Computed values

Au₂Pd₆Mg (space group #12) was studied in r2SCAN meta-GGA, where its ρ × λ (worst axis) equals 18.8 ×10⁻¹⁶ Ω m². Pt₁₂NiO₁₆ (space group #2) was studied in r2SCAN+U, where its ρ × λ (worst axis) equals 35.5 ×10⁻¹⁶ Ω m² and its degree of spin polarization of the current equals 1 %. Within r2SCAN+rVV10, FeSrP (space group #129) is found to have a ρ × λ (worst axis) of 41.2 ×10⁻¹⁶ Ω m². Al₂Mg₃Y₂ (space group #65) was studied in r2SCAN meta-GGA, where its ρ × λ (worst axis) equals 41.1 ×10⁻¹⁶ Ω m².